Calculated properties

r²SCAN run on Ga2O3 (R-3), at a pressure of 6 GPa finished: wavenumber of the lowest-lying optical phonon at the Brillouin zone centre (negative if imaginary) = 139.4 cm^-1, direction-averaged optical dielectric constant = 3.811, n∞ (orientational average) = 1.952, double refraction (ne − no) = -0.088; vs experimental value: Ga2O3 (C2/m) at ambient pressure: electronic permittivity 3.7 (square of refractive index), refractive index 1.92 (at 589 nm)
GGA-PBEsol run on RhPdAs (P4/nmm) finished: wavenumber of the lowest-lying optical phonon at the Brillouin zone centre (negative if imaginary) = 61.17 cm^-1, ρph(300 K) in the ab plane = 22.49 uOhm cm, c-axis ρe-ph at 300 K = 34.20 uOhm cm, e-ph coupling constant = 0.221, electronic mean free path at T = 300 K = 14.00 nm
GGA-PBEsol run on Au3BiS4 (I-42m) finished: wavenumber of the lowest-lying optical phonon at the Brillouin zone centre (negative if imaginary) = 20.20 cm^-1
r²SCAN run on Al4N3P (P-43m), at a pressure of 16 GPa finished: wavenumber of the lowest-lying optical phonon at the Brillouin zone centre (negative if imaginary) = 253.2 cm^-1
GGA-PBEsol run on Hf2TaC3 (I4/mmm) finished: wavenumber of the lowest-lying optical phonon at the Brillouin zone centre (negative if imaginary) = 139.8 cm^-1, ρph(300 K) in the ab plane = 16.15 uOhm cm, c-axis ρe-ph at 300 K = 12.42 uOhm cm, e-ph coupling constant = 0.435, electronic mean free path at T = 300 K = 9.303 nm
PBEsol0+SOC run on CaAsH (P21/m) finished: wavenumber of the lowest-lying optical phonon at the Brillouin zone centre (negative if imaginary) = 76.06 cm^-1
HSE run on Cs3O4F (I4/mmm) finished: wavenumber of the lowest-lying optical phonon at the Brillouin zone centre (negative if imaginary) = -116.0 cm^-1
PET-MAD-S 1.6 (machine-learned potential) run on RuIr2Si2 (P-3m1) finished: wavenumber of the lowest-lying optical phonon at the Brillouin zone centre (negative if imaginary) = 125.4 cm^-1
rVV10 run on CuAgAl2C2O2Cl8 (P1), +1.5% strain along [010], no Poisson relaxation finished: wavenumber of the lowest-lying optical phonon at the Brillouin zone centre (negative if imaginary) = 26.92 cm^-1
MACE-MPA-0 (machine-learned potential) run on IrRhZnGa (F-43m) finished: wavenumber of the lowest-lying optical phonon at the Brillouin zone centre (negative if imaginary) = 157.0 cm^-1
GGA-PBEsol run on Ta5Fe (P4/mmm), biaxially strained by -1.2% in the (100) plane finished: wavenumber of the lowest-lying optical phonon at the Brillouin zone centre (negative if imaginary) = 61.50 cm^-1
GGA-PBEsol run on CaCuO2 (P4/mmm) finished: wavenumber of the lowest-lying optical phonon at the Brillouin zone centre (negative if imaginary) = 120.5 cm^-1
r²SCAN run on Sc4Se3STe2 (C2), biaxially strained by -2% in the (010) plane finished: wavenumber of the lowest-lying optical phonon at the Brillouin zone centre (negative if imaginary) = 26.82 cm^-1, direction-averaged optical dielectric constant = 9.619, n∞ (orientational average) = 3.102
GGA-PBEsol run on Ca2PtGaO6 (R-3), at 4 GPa finished: wavenumber of the lowest-lying optical phonon at the Brillouin zone centre (negative if imaginary) = 59.56 cm^-1
GGA-PBEsol run on MgZn4SeTe4 (Imm2), uniaxially strained by +1.2% along [001] finished: wavenumber of the lowest-lying optical phonon at the Brillouin zone centre (negative if imaginary) = 35.55 cm^-1
GGA-PBEsol run on Ba3LaO4 (C2/m), -4.5% biaxial strain in (001), no Poisson relaxation finished: wavenumber of the lowest-lying optical phonon at the Brillouin zone centre (negative if imaginary) = 88.56 cm^-1